DFT results

| Compound | Space group | Method | Result |
|---|---|---|---|
| Br$_{4}$ErGdH$_{2}$ | P-6m2, no. 187 | r2SCAN+rVV10 shifted to the HSE06 gap | ordinary refractive index at 589 nm 2.10; refractive index along the c axis at 589 nm 2.03 |
| N$_{2}$TeTh$_{2}$ | I4/mmm, no. 139 | r2SCAN shifted to the HSE06 gap with spin–orbit coupling | ordinary refractive index at 589 nm 3.28; refractive index along the c axis at 589 nm 2.96 |
| C7H3AgN2O6 | No. 14 | r2SCAN+rVV10 shifted to the HSE06 gap | n$_{b}$(589 nm) 1.86; refractive index for 589 nm light polarised at an angle of 31° to the a-axis 2.01; refractive index n for 589 nm light polarised at 36° to the c axis 2.18 |
| HoB12H12 | C2/c | r2SCAN shifted to the HSE06 gap | refractive index n for 589 nm light polarised at 7° to the c axis 1.68; refractive index at 589 nm nearly normal to the bc plane 1.86; n$_{b}$(589 nm) 1.98 |
| Br$_{3}$I$_{3}$Na$_{8}$O | R-3m, no. 166 | r2SCAN+rVV10 shifted to the HSE06 gap | ordinary refractive index at 589 nm 1.71; refractive index along the c axis at 589 nm 1.72 |
| C$_{6}$H$_{4}$CrErNO$_{6}$ | P2$_{1}$2$_{1}$2$_{1}$, no. 19 | r2SCAN+rVV10 shifted to the HSE06 gap | refractive index along the a axis at 589 nm 1.99; n$_{b}$(589 nm) 1.91; refractive index along the c axis at 589 nm 2.05 |
| Ni$_{2}$O$_{4}$Zn | I4$_{1}$/a, no. 88 | r2SCAN+U shifted to the HSE06 gap | ordinary refractive index at 589 nm 3.72; refractive index along the c axis at 589 nm 3.32 |
| Cu$_{4}$S$_{4}$Ti | I-42m, no. 121 | r2SCAN shifted to the HSE06 gap | ordinary refractive index at 589 nm 3.29; refractive index along the c axis at 589 nm 3.31 |
| AgCsH$_{3}$Na | P2$_{1}$/m, no. 11 | r2SCAN shifted to the HSE06 gap | refractive index n for 589 nm light polarised at 44° to the c axis 1.89; refractive index for 589 nm light polarised at an angle of 19° to the a-axis 1.99; n$_{b}$(589 nm) 2.11 |
| F$_{3}$K$_{2}$MnO$_{4}$S | P2$_{1}$/c, no. 14 | r2SCAN+U shifted to the HSE06 gap | refractive index for 589 nm light polarised at an angle of 28° to the a-axis 1.51; n$_{b}$(589 nm) 1.56; refractive index n for 589 nm light polarised at 31° to the c axis 1.59 |
| MgO$_{13}$Te$_{6}$ | R-3, no. 148 | r2SCAN shifted to the HSE06 gap | ordinary refractive index at 589 nm 2.27; refractive index along the c axis at 589 nm 2.17 |
| PdAs2F8 | C2/m | r2SCAN+rVV10 shifted to the HSE06 gap | refractive index n for 589 nm light polarised at 16° to the c axis 1.53; refractive index for 589 nm light polarised at an angle of 15° to the a-axis 1.69; n$_{b}$(589 nm) 1.79 |
| La$_{6}$CmO$_{12}$ | R-3, no. 148 | r2SCAN shifted to the HSE06 gap | ordinary refractive index at 589 nm 2.48; refractive index along the c axis at 589 nm 2.39 |
| CeBr2F | R3m | r2SCAN+rVV10 shifted to the HSE06 gap | ordinary refractive index at 589 nm 1.78; refractive index along the c axis at 589 nm 1.77 |
| CsGeI$_{4}$Rb | I4mm, no. 107 | r2SCAN+rVV10 shifted to the HSE06 gap | ordinary refractive index at 589 nm 2.99; refractive index along the c axis at 589 nm 2.28 |
| NaCd2MoF8 | Cmmm | r2SCAN+U shifted to the HSE06 gap | refractive index along the a axis at 589 nm 1.54; n$_{b}$(589 nm) 1.55; refractive index along the c axis at 589 nm 1.57 |
| O$_{6}$SbScTi | P-31c, no. 163 | r2SCAN shifted to the HSE06 gap | ordinary refractive index at 589 nm 2.18; refractive index along the c axis at 589 nm 2.06 |
| LiLa4CuO8 | Cmmm | r2SCAN shifted to the HSE06 gap | refractive index along the a axis at 589 nm 2.26; n$_{b}$(589 nm) 2.13; refractive index along the c axis at 589 nm 2.27 |
| Ca$_{2}$NaO$_{4}$Rh | Cmmm, no. 65 | r2SCAN shifted to the HSE06 gap | refractive index along the a axis at 589 nm 2.05; n$_{b}$(589 nm) 2.11; refractive index along the c axis at 589 nm 2.24 |
| Br$_{6}$CdMnTl$_{2}$ | R-3, no. 148 | r2SCAN+U+rVV10 shifted to the HSE06 gap | ordinary refractive index at 589 nm 2.20; refractive index along the c axis at 589 nm 2.15 |
| CoH$_{6}$La | R-3m, no. 166 | r2SCAN shifted to the HSE06 gap | ordinary refractive index at 589 nm 2.49; refractive index along the c axis at 589 nm 2.53 |
| Na3VS4 | P-421c | r2SCAN shifted to the HSE06 gap | ordinary refractive index at 589 nm 2.59; refractive index along the c axis at 589 nm 2.64 |
| In2UBr4Cl2 | C2/m | r2SCAN+U shifted to the HSE06 gap | refractive index n for 589 nm light polarised at 6° to the c axis 2.01; n$_{b}$(589 nm) 2.01; refractive index at 589 nm nearly normal to the bc plane 2.07 |
| Tl2Mn2Br7 | P-1 | r2SCAN+U+rVV10 shifted to the HSE06 gap | refractive index at 589 nm nearly normal to the bc plane 1.89; refractive index n for 589 nm light polarised at 31° to the c axis 2.13; refractive index at 589 nm in a direction 23° from the b axis 3.01 |